DFT results

Q: What does r²SCAN+U give for PtCr2O6 in Pnnm (at 600 K)?
A: The frequency below which heat is carried (50%) is 76 cm-1 and the frequency below which heat is carried (90%) is 206 cm-1.

Task: estimate the r²SCAN+rVV10 result for monoclinic zirconium triselenide (ZrSe3) in P2_1/m (evaluated at temperature T = 300 K).
Answer: frequency below which heat is carried (50%) 45 cm-1 and frequency below which heat is carried (90%) 96 cm-1

Q: What does r²SCAN+U give for rhombohedral Sr3PbNiO6 in R-3c (evaluated at temperature T = 300 K)?
A: The frequency below which heat is carried (50%) is 52 cm-1 and the frequency below which heat is carried (90%) is 161 cm-1.

Task: estimate the r²SCAN result for orthorhombic PdP2O6 in Pmna (evaluated at temperature T = 300 K).
Answer: frequency below which heat is carried (50%) 72 cm-1 and frequency below which heat is carried (90%) 191 cm-1